Formula & Space group & Theory & Spin polarisation of current [%] \\
\hline
NaCu2HgCl6 & C2/c & r2SCAN+U+rVV10 & -100 \\